Computed values

| crystal | method | conventional cell volume [Å³] | number of atoms in the cell |
|---|---|---|---|
| beta-BaZrP2O8 | LDA+U | 172.7 | 12 |